Simulation summary

Within HSE06, PdSrSb [P63/mmc] is found to have a theoretical E_gap of 0.00 eV.

Y3RuSn2 [Pnma] was studied in r2SCAN, where its volume per atom equals 26.1 Å³/atom.

Within r2SCAN, Sn3ZnNa2 [Cm] is found to have a 3d orbital population per Zn atom (occupied states) of 10, a barycentre of the filled part of the Zn 3d band referenced to the Fermi energy of -7.61 eV, a 5s orbital population per Sn atom (occupied states) of 1.6, a barycentre of the filled part of the Sn 5s band referenced to the Fermi energy of -7.47 eV, a 5p orbital population per Sn atom (occupied states) of 3.1 and a barycentre of the filled part of the Sn 5p band referenced to the Fermi energy of -2.76 eV.

NiCuSbS4 [Imma] was studied in r2SCAN, where its principal component of the electric field gradient at the copper site equals 0.78 ×10²¹ V/m², its η of the EFG at Cu equals 0.92, its Cu quadrupolar coupling constant CQ (absolute value) equals 4.17 MHz, its highest NQR transition frequency for Cu equals 2.36 MHz, its principal component of the electric field gradient at the nickel site equals 2.28 ×10²¹ V/m² and its η of the EFG at Ni equals 0.16.

Within r²SCAN with HSE06 band edges, Sr on Rb's site in Rb2PdF6 [Fm-3m] (remark: further charges may be stable; Its formation energy is below zero at every Fermi level, so either the crystal takes up this defect in bulk, or a competing phase that would limit it isn't listed) is found to have a zero-phonon energy for hole capture at a centre of charge 0 of 2.24 eV, a relaxation energy for hole capture in charge state 0 of 1.55 eV, a mean energy of the phonons coupled to hole capture by a centre of charge 0 of 42 meV, a lower bound on the electron–phonon coupling strength (Huang–Rhys S) for hole capture at defect charge 0 of 37.0 and a ΔEb (classical, nonradiative hole capture, q = 0) of 0.07 eV.

Rh4CoY5 [P4/mmm] was studied in r2SCAN, where its bulk modulus K equals 106 GPa.

Ca2GeO4 [Fddd] was studied in r2SCAN, where its average on-site IFC (Ca) equals 135 N/m, its average on-site IFC (Ge) equals 593 N/m and its average on-site IFC (O) equals 219 N/m.

PdCoBaSb2 [P4/nmm] was studied in r²SCAN + SOC, where its MAE density equals 0.26 MJ/m³ and its anisotropy energy E_ani equals 0.20 meV per magnetic atom.

Y2BaSi2O7F2 [P-1] was studied in r2SCAN, where its average vibrational frequency of the barium atoms equals 105 1/cm, its average vibrational frequency of the yttrium atoms equals 192 1/cm, its average vibrational frequency of the silicon atoms equals 590 1/cm, its average vibrational frequency of the oxygen atoms equals 486 1/cm and its average vibrational frequency of the fluorine atoms equals 261 1/cm.

Within HSE06, BiInO4 [P2/c] (+1.5% biaxial strain parallel to (001)) is found to have a theoretical E_gap of 1.15 eV.

Within r²SCAN+rVV10, Sn4KS8 [C2/m] is found to have an enthalpy of formation of -0.51 eV atom⁻¹.

As on Se's site in AgAl3As2Se2 [P-4m2] (in the growth that favours it most) was studied in r²SCAN with HSE06 band edges (remark: further charges may be stable), where its energy of formation for net charge 0 with the electron chemical potential at the VBM equals 0.58 eV and its energy of formation for net charge -1 with the electron chemical potential at the VBM equals 1.72 eV.

Ga2RhLa [Cmmm] (gap: HSE06) was studied in Meep, on PBEsol, where its mask's best-focus shift between two pitches equals 8.7 nm and its contrast for dense lines and spaces on the mask equals 93.7 %.

Within r2SCAN, SrNaB12 [Fm-3m] is found to have a volume per atom of 10.3 Å³/atom.

Within r²SCAN + SOC, holes in RhTaGe [Pnma] (remark: The undoped crystal's own electrons and holes change the coefficient by 10 μV/K or more up to 10²¹ per cm³ at 300 K, up to 10²¹ at 600 K and up to 10²¹ at 900 K, and the second set's often at heavier doping and lower temperature too. Those values hang on the overlap, and on giving electrons and holes the same relaxation time. HSE06 gives these bands no gap) is found to have a Seebeck coefficient (1e+18 cm⁻³ doping, 900 K) of 4 μV/K, a Seebeck coefficient (1e+19 cm⁻³ doping, 900 K) of 4 μV/K, a Seebeck coefficient (1e+20 cm⁻³ doping, 900 K) of 6 μV/K and a Seebeck coefficient (1e+21 cm⁻³ doping, 900 K) of 24 μV/K.

Within PBEsol, NiSn4 [I4/mmm] (+2.4% biaxial strain in the (001) plane) is found to have a theoretical E_gap of 0.00 eV.

Within r2SCAN, BiZrHfP [P63mc] is found to have an electronic density of states N(EF) with SO coupling of 0.22 per eV per atom.

Within r²SCAN with HSE06 band edges, the Sm(Bi) defect in kyawthuite (BiSbO4) (growth conditions most conducive to defect formation) (remark: further charges may be stable) is found to have an energy of formation for net charge 0 with the electron chemical potential at the VBM of 0.51 eV and an energy of formation for net charge -2 with the electron chemical potential at the VBM of 8.91 eV.

Mo2Sc4C3S3 [C2/c] was studied in r2SCAN, where its principal component of the electric field gradient at the molybdenum site equals 5.56 ×10²¹ V/m², its η of the EFG at Mo equals 0.62, its Mo quadrupolar coupling constant CQ (absolute value) equals 2.96 MHz and its highest NQR transition frequency for Mo equals 0.833 MHz.

Within r2SCAN, MoP [I41md] is found to have a real permittivity ε′ at 633 nm of 13 and an absorptive part ε2 of the complex permittivity for 633 nm light of 19.

BaCaSr4In2O2 [I4/mmm] was studied in PBEsol, where its lowest Γ-point phonon frequency excluding acoustic modes (imaginary reported as negative) equals 14.27 1/cm.

Within r2SCAN, CsTlSe2O8 [R-3] is found to have a principal component of the electric field gradient at the selenium site of -5.70 ×10²¹ V/m² and a η of the EFG at Se of 0.00.

Within r2SCAN, Cu10Pt13Na10Cs2 [C2/m] is found to have a bulk modulus K of 33 GPa.

Within r²SCAN+rVV10 with HSE06 band edges, the La(Ba) defect in In2Ba4Te2Se5 [P4/mbm] (Wyckoff site 4g, x = 0.15, y = 0.66, z = 0) is found to have a number of unpaired electrons in the +1 charge state of 0.00, a number of unpaired electrons in the 0 charge state of 1 and a number of unpaired electrons in the -1 charge state of 0.00.

Within r²SCAN+rVV10, AuSr2As [Amm2] is found to have a real permittivity ε′ at 633 nm of 12 and an absorptive part ε2 of the complex permittivity for 633 nm light of 9.7.

MoTaGe2Si2 [C2/m] was studied in PBEsol, where its enthalpy of formation equals -0.37 eV atom⁻¹.

SnTi2Sr3O9 [P-3m1] (uniaxially strained by -3.6% along [11-20]) was studied in PBEsol, where its theoretical direct band gap equals 2.719 eV.

SrPd2Sn2 [P4/nmm] was studied in r2SCAN, where its electronic density of states N(EF) with SO coupling equals 0.47 per eV per atom.

Within r2SCAN, AuVTi2 [P4/mmm] is found to have a volume per atom of 16.1 Å³/atom.

LaNiPdSb2 [P4/nmm] was studied in r2SCAN, where its theoretical density equals 8.49 g/cm3.

Ga2Co5Ti [I4/mmm] was studied in r2SCAN, where its mean interband ε″ (800–2500 nm) equals 33.

Within r2SCAN, a self-trapped hole in SnHfSi2O7 [C2] is found to have a trap level above the valence band edge of 2.45 eV and an activation energy for hopping of 0.48 eV.